DFT results

barium magnesium niobium oxide [P$\bar{3}$m1] by r2SCAN meta-GGA => high-frequency dielectric constant 4.49, lattice contribution to the permittivity ε$_{latt}$ 34.6, optical index n 2.12, optical birefringence 0.033, reflectance R (hν < E$_g$) 0.129, electronic contribution to the polarizability 26.4 Å³ per formula unit
Ba$_4$Ag$_4$Si$_2$Te$_9$ [Pbam] by r²SCAN and r²SCAN+rVV10 => high-frequency dielectric constant 8.92, lattice contribution to the permittivity ε$_{latt}$ 5.70, optical index n 2.99, optical birefringence 0.153, reflectance R (hν < E$_g$) 0.248, electronic contribution to the polarizability 104 Å³ per formula unit
Dy2ZnS4 [Pnma] by r2SCAN meta-GGA => high-frequency dielectric constant 5.52, lattice contribution to the permittivity ε$_{latt}$ 8.10, optical index n 2.35, optical birefringence 0.015, reflectance R (hν < E$_g$) 0.162, electronic contribution to the polarizability 24.0 Å³ per formula unit
double perovskite Cs$_2$NaCeCl$_6$ by r²SCAN+U and HSE06 (remark: has imaginary modes) => high-frequency dielectric constant 2.58, optical index n 1.61, optical birefringence 0.000, reflectance R (hν < E$_g$) 0.054, electronic contribution to the polarizability 27.1 Å³ per formula unit, maximum polar-mode LO frequency ω$_{LO}$ 282 cm-1
Ag3ZnF6 [P21/c] by HSE06 hybrid DFT => high-frequency dielectric constant 3.19, optical index n 1.79, optical birefringence 0.201, reflectance R (hν < E$_g$) 0.080, electronic contribution to the polarizability 13.7 Å³ per formula unit
Y$_4$MnS$_7$ [Cm] by HSE06 hybrid DFT => high-frequency dielectric constant 6.26, optical index n 2.50, optical birefringence 0.077, reflectance R (hν < E$_g$) 0.184, electronic contribution to the polarizability 40.2 Å³ per formula unit
Co$_2$Mn$_3$O$_8$ [Pmn2$_1$] by HSE06, on the structure from r²SCAN => high-frequency dielectric constant 6.57
Ba$_3$CrO$_5$ [I4/mcm] by PBEsol+U (remark: has imaginary modes) => high-frequency dielectric constant 4.68, optical index n 2.16, optical birefringence 0.085, reflectance R (hν < E$_g$) 0.135, electronic contribution to the polarizability 19.8 Å³ per formula unit, maximum polar-mode LO frequency ω$_{LO}$ 741 cm-1
BaCaAuSb [F$\bar{4}$3m] by r²SCAN and r²SCAN+rVV10 => high-frequency dielectric constant 19.3, lattice contribution to the permittivity ε$_{latt}$ 13.6, optical index n 4.39, optical birefringence 0.000, reflectance R (hν < E$_g$) 0.395, electronic contribution to the polarizability 24.9 Å³ per formula unit
KNaC$_2$ [Pnma] by HSE06 hybrid DFT => high-frequency dielectric constant 2.65, optical index n 1.63, optical birefringence 0.145, reflectance R (hν < E$_g$) 0.057, electronic contribution to the polarizability 6.48 Å³ per formula unit
Mg$_4$GeSi [P4/mmm] by HSE06 hybrid DFT => high-frequency dielectric constant 13.2, optical index n 3.63, optical birefringence 0.001, reflectance R (hν < E$_g$) 0.322, electronic contribution to the polarizability 24.5 Å³ per formula unit
Na$_2$Li(NH$_2$)$_3$ [P4$_2$/m] by r2SCAN meta-GGA => high-frequency dielectric constant 2.67, lattice contribution to the permittivity ε$_{latt}$ 13.0, optical index n 1.63, optical birefringence 0.020, reflectance R (hν < E$_g$) 0.058, electronic contribution to the polarizability 8.90 Å³ per formula unit
InMo$_4$S$_8$ [F$\bar{4}$3m] by HSE06 hybrid DFT => high-frequency dielectric constant 9.46, optical index n 3.08, optical birefringence 0.000, reflectance R (hν < E$_g$) 0.259, electronic contribution to the polarizability 43.2 Å³ per formula unit
C$_{14}$H$_{20}$Cl$_2$N$_2$Na$_2$O$_7$S$_2$ [C2] by HSE06 hybrid DFT => high-frequency dielectric constant 2.66, optical index n 1.63, optical birefringence 0.102, reflectance R (hν < E$_g$) 0.057, electronic contribution to the polarizability 41.8 Å³ per formula unit
Tb$_3$ReO$_7$ [Amm2] by HSE06 hybrid DFT => high-frequency dielectric constant 4.49, optical index n 2.12, optical birefringence 0.036, reflectance R (hν < E$_g$) 0.129, electronic contribution to the polarizability 18.5 Å³ per formula unit
Ge3(PO4)F3 [P1] by HSE06 hybrid DFT => high-frequency dielectric constant 2.84, optical index n 1.69, optical birefringence 0.041, reflectance R (hν < E$_g$) 0.065, electronic contribution to the polarizability 16.4 Å³ per formula unit